formula & space group & method & σ$_{abs}$/V for a small spherical nanoparticle in water at λ = 400–700 nm [μm²/μm³] & σ$_{abs}$/V for a small spherical nanoparticle in water at λ = 700–1350 nm [μm²/μm³] \\
\hline
CuAuIn$_{2}$ & Amm2 & DFT-r2SCAN & 11 & 2.2 \\